Calculated properties

crystal; symmetry; functional; perceptual lightness L*; colour parameter a*; CIE b*; CIELAB chroma C*
Ti2MoSi; P4/mmm; DFT (r2SCAN); 80; 1; 1; 2